Simulation summary

At the rev-vdW-DF2 level, the (11-20) surface of Sc2SbSe (P-6m2) (9.8 Å film) shows a work function of 4.1 eV.

According to MACE-MPA-0 (machine-learned potential), Ge1 O4 Sr2 (Ama2) has an E<sub>form</sub> of -2.6 eV atom⁻¹.

According to HSE06+D3, C<sub>6</sub>H<sub>4</sub>FNO (P2<sub>1</sub>) has a calculated band-gap energy of 2.6 eV.

At the HSE06 + SOC level, p-type carriers in aluminum vanadium oxide (AlVO<sub>4</sub>) (P-1) (remark: The holes are so heavy that they may hop rather than move in bands, which the calculation assumes) shows a maximum power factor per unit relaxation time (PF/τ) at 300 K of 5.7 ×10¹⁰ W/(m K² s).

According to r²SCAN, a (101) slab of titanium vanadium nitride (TiV<sub>2</sub>N) (P4/nmm) (top layer TiV, then N) has a work function of 3.6 eV.

According to BEEF-vdW, an intermetallic Th<sub>2</sub>Pd<sub>2</sub>In(100) slab (P4/mbm) (3.9 Å film) has a work function of 3.4 eV.

According to r²SCAN+rVV10, a-Si<sub>0.62</sub>Zr<sub>0.23</sub>B<sub>0.15</sub>O<sub>1.93</sub> (remark: a learned potential made the glass; the cells have voids) has a longitudinal acoustic velocity of 5.17 km/s and a shear wave velocity of 3.05 km/s.

At the r²SCAN level, lanthanum rhodium zinc phosphide (La<sub>2</sub>Rh<sub>4</sub>ZnP<sub>3</sub>) (P-4m2) shows an unscreened Drude plasma energy of 3.11 eV, a minimum principal-axis bare plasma energy ħω_p,min of 1.87 eV, a lowest plasmon energy ħω_pl of 16.12 eV, a solar absorptance at zero transmittance of 48 %, a VLT (10 nm film) of 29 % and a hyperbolic bandwidth of 0.00 eV.

At the HSE06 with spin-orbit coupling level, Bi1 C2 Cs1 O6 (C2/c) shows a CBM spin splitting (HSE06) of 0.000 meV, an energy gap E<sub>g</sub> from the HSE06 hybrid functional with spin–orbit interaction of 4.68 eV, a VBM spin splitting (HSE06) of 0.000 meV, a linear spin-splitting coefficient at the valence band maximum (HSE06) of 0.00 eV Å, a HSE06 k-linear spin-splitting coefficient at the CBM of 0.00 eV Å and a HSE06+SOC band gap indirectness (E<sub>dir</sub> − E<sub>g</sub>) of 0.01 eV.

According to r²SCAN, FeRhIrAl (F-43m) has an unscreened plasma frequency of 4.60 eV, a Fermi velocity v<sub>F</sub> (rms) of 4.51 ×10⁵ m/s, a product of resistivity and mean free path of 16.0 ×10⁻¹⁶ Ω m² and a spin polarisation of the current of 84 %.

At the r²SCAN+U level, CuCoF4 (Cmmm) shows a first-neighbor distance r(Cu–F) of 1.89 angstrom and a first-neighbor distance r(Co–F) of 1.98 angstrom.

According to r²SCAN+rVV10, bismuth zinc fluoride (Bi<sub>2</sub>ZnF<sub>12</sub>) (P-1) has an E<sub>form</sub> of -2.1 eV atom⁻¹.